DFT results

With r2SCAN meta-GGA, we obtain for Li5SbS4Cl2 (Amm2) a per-atom electron population of the occupied Sb(5s) states of 1.3, a normalized first moment of the occupied Sb 5s projected density of states about the VBM of -10.17 eV, a per-atom electron population of the occupied Sb(5p) states of 2.5, a per-atom electron population of the occupied S(3p) states of 4.9, a normalized first moment of the occupied S 3p projected density of states about the VBM of -1.54 eV and a per-atom electron population of the occupied Cl(3p) states of 5.8.

Calculations on Al₄Pt₄Sr₃ (Cmcm) with r2SCAN meta-GGA yield a per-atom electron population of the occupied Pt(5d) states of 9.3, a Pt 5d-band center vs. E_F (occupied states) of -3.55 eV, a per-atom electron population of the occupied Al(3p) states of 2.3 and an Al 3p-band center vs. E_F (occupied states) of -3.50 eV.

With r2SCAN meta-GGA, we obtain for MnSiON (Pca2₁) a per-atom electron population of the occupied Mn(3d) states of 5.2, a Mn 3d-band center vs. E_F (occupied states) of -3.58 eV, a per-atom electron population of the occupied Si(3p) states of 1.5, a Si 3p-band center vs. E_F (occupied states) of -5.16 eV, a per-atom electron population of the occupied O(2p) states of 5.1 and an O 2p-band center vs. E_F (occupied states) of -6.33 eV.

Calculations on Ga₄AuCu₃La₂ (P4̄m2) with r2SCAN meta-GGA yield a per-atom electron population of the occupied Au(5d) states of 9.5, an Au 5d-band center vs. E_F (occupied states) of -5.09 eV, a per-atom electron population of the occupied Ga(4s) states of 1.2, a Ga 4s-band center vs. E_F (occupied states) of -6.32 eV, a per-atom electron population of the occupied Ga(4p) states of 2.4 and a Ga 4p-band center vs. E_F (occupied states) of -2.53 eV.

With r2SCAN meta-GGA, we obtain for GaZnCuRu (Pmmm) a per-atom electron population of the occupied Ga(4s) states of 1.2, a Ga 4s-band center vs. E_F (occupied states) of -7.82 eV, a per-atom electron population of the occupied Ga(4p) states of 2.5 and a Ga 4p-band center vs. E_F (occupied states) of -4.51 eV.

Calculations on SnMn₂F₈ (C2/m) with r²SCAN+U yield a per-atom electron population of the occupied F(2p) states of 5.7 and a normalized first moment of the occupied F 2p projected density of states about the VBM of -4.17 eV.

With r2SCAN meta-GGA, we obtain for TaPd7 (I4/mmm) a per-atom electron population of the occupied Ta(5d) states of 3.6, a Ta 5d-band center vs. E_F (occupied states) of -3.71 eV, a per-atom electron population of the occupied Pd(4d) states of 9.3 and a Pd 4d-band center vs. E_F (occupied states) of -3.00 eV.

Calculations on ZrCr₂Tl₃Se₆ (C2/m) with r²SCAN+rVV10 yield a per-atom electron population of the occupied Se(4p) states of 4.6 and a Se 4p-band center vs. E_F (occupied states) of -3.57 eV.

Calculations on BaCoGe (Cmme) with r²SCAN+rVV10 yield a per-atom electron population of the occupied Ba(5p) states of 6.0, a Ba 5p-band center vs. E_F (occupied states) of -13.98 eV, a per-atom electron population of the occupied Co(3d) states of 7.9, a Co 3d-band center vs. E_F (occupied states) of -2.14 eV, a per-atom electron population of the occupied Ge(4s) states of 1.6 and a Ge 4s-band center vs. E_F (occupied states) of -8.61 eV.

Calculations on Co₄SmB₄ (P4₂/n) with r2SCAN meta-GGA yield a per-atom electron population of the occupied Sm(5d) states of 2.2, a Sm 5d-band center vs. E_F (occupied states) of -3.76 eV, a per-atom electron population of the occupied Co(3d) states of 7.8, a Co 3d-band center vs. E_F (occupied states) of -2.47 eV, a per-atom electron population of the occupied B(2p) states of 2.6 and a B 2p-band center vs. E_F (occupied states) of -4.50 eV.

With r²SCAN+rVV10, we obtain for La₇BCl₁₂ (R3̄) a per-atom electron population of the occupied Cl(3p) states of 5.4 and a Cl 3p-band center vs. E_F (occupied states) of -5.51 eV.

Calculations on AgCoLa₄ (P2₁/m) with r2SCAN meta-GGA yield a per-atom electron population of the occupied Ag(4d) states of 9.7 and an Ag 4d-band center vs. E_F (occupied states) of -5.14 eV.